Simulation summary

Ga5AsSb4 in R3m, no. 160 by DFT-PBEsol → heat of formation -0.14 eV per atom
Ag4MnIr3S8O32 in P-1, no. 2 by r2SCANh → heat of formation -1.20 eV per atom
Al2InCa5 in I4/mcm, no. 140 by DFT-r2SCAN → heat of formation -0.32 eV per atom
ZrPt4Se8Te2 in P3m1 by DFT (LDA) (remark: doubtful: it includes the strain energy of another functional's geometry) → heat of formation -0.49 eV per atom
In3Ga4 in Pbcm by DFT-r2SCAN → heat of formation 0.08 eV per atom
ThK2I2Br4 in I4/mmm, no. 139 by r2SCAN+rVV10 → heat of formation -1.80 eV per atom
Rb2Zn3Se4O12 in P21/c, no. 14 by BLYP → heat of formation -1.24 eV per atom
Mg2Ag6Ga in P42/mnm by DFT-r2SCAN → heat of formation -0.11 eV per atom
AuInHfO5 in P21/c by DFT-r2SCAN → heat of formation -2.02 eV per atom
BeCd3S2Se2 in R3m by DFT-PBEsol → heat of formation -0.55 eV per atom
SnTlBr3 in R-3, no. 148 by DFT (LDA) (remark: doubtful: it relaxed to a cell whose proportions differ from the given one's by over 8%) → heat of formation -1.01 eV per atom
Au4AgBa2Sb3 in P-4m2, no. 115 by r2SCAN+rVV10 → heat of formation -0.63 eV per atom